First-principles data

r2SCAN predicts that Li₂BaGa₂O₂N₂ (P4₂/m, #84) has a volume of the conventional unit cell of 222.3 Å³, a number of formula units Z of 2 and a volume per atom of 12.35 Å³.
PET-OMat-S (machine-learned potential) gives Zr₂Ti₃Cr (R3̄m, #166) a conventional cell volume (hexagonal axes) of 327.0 Å³, a number of atoms in the cell of 18 and a volume per atom of 18.17 Å³.
LDA predicts that La₂PSb (P4/mmm, #123) has a cell volume (4 atoms) of 119.1 Å³ and a volume per atom of 29.77 Å³.
r2SCAN+rVV10 gives KTcBrCl₆ (C2, #5) a unit-cell volume (Z = 2) of 540.0 Å³.
r2SCAN+U+rVV10 predicts that Fe3Si4O12 (P-1) has a unit cell volume of 225.2 Å³ and a number of atoms in the cell of 19.
r2SCANh gives HgZn₂Se₃ (Fdd2, #43) a conventional cell volume of 2367 Å³ and a number of atoms in the cell of 96.
LAK predicts that K4Ge(P2S6)2 (C2/c) has a unit-cell volume (Z = 4) of 2213 Å³ and a volume per atom of 26.34 Å³.
PBE predicts that Sc8AlGaN10 (R-3m) has a cell volume (hexagonal axes, 60 atoms) of 664.0 Å³ and a volume per atom of 11.07 Å³.
r2SCAN predicts that CrSnO4 (Cmmm) has a volume of the conventional unit cell (Z = 2) of 130.0 Å³ and a volume per atom of 10.83 Å³.
SevenNet-l3i5 (machine-learned potential) predicts that akimotoite (magnesium metasilicate) has a cell volume (hexagonal axes) of 271.8 Å³ and a number of formula units Z of 6.
LAK gives Nb₄CN₃ (Pmm2, #25) a volume of the conventional unit cell of 92.43 Å³, a number of formula units Z of 1 and a volume per atom of 11.55 Å³.
SevenNet-l3i5 (machine-learned potential) gives Sn₅C₃Ge₂ (P3m1, #156) a volume of the unit cell of 205.0 Å³ and a number of atoms in the cell of 10.
r2SCAN predicts that Na₂Hg₂PoO₆ (C2/m, #12) has a conventional cell volume of 355.3 Å³ and a number of atoms in the cell of 22.
PET-OMAD-S (machine-learned potential) predicts that K₂SnSe₃ (P1̄, #2) has a unit cell volume of 392.8 Å³ and a number of atoms in the cell of 12.
LDA gives MgZn₂In₂O₆ (Cm, #8) a unit cell volume of 272.8 Å³ and a number of atoms in the cell of 22.
PET-OMat-S (machine-learned potential) gives Rh₂CuAl₃ (P3̄m1, #164) a volume of the conventional unit cell of 81.01 Å³ and a number of atoms in the cell of 6.